Computed values

KNa2CuO2 (I4mm, #107)
functional: r²SCAN
remark: signs depend on the cell's orientation
linear electrooptic coefficient r33 (ionic term): -1.52 pm/V
linear electrooptic coefficient r51 (ionic term): 0.24 pm/V
linear electrooptic coefficient r13 (ionic term): -0.26 pm/V

Zr2PdZn (P4/mmm, #123)
functional: GGA-PBEsol
K0: 135 GPa

Sr3Zn2Al4 (C2/m)
functional: r²SCAN
K0: 42 GPa

Hf2Nb2CN2 (Imm2, #44)
functional: r²SCAN
lattice parameter a: 4.444 Å
unit-cell parameter b: 4.523 Å
c-axis lattice parameter: 8.953 Å
ρ: 10.76 g/cm3
mean nearest-neighbour distance: 2.188 Å